Calculated properties

r2SCAN+rVV10 predicts that InSe₃ (No. 1) (at 600 K) has an ω at 50% κ_ph accumulation of 27 cm-1 and an ω at 90% κ_ph accumulation of 66 cm-1.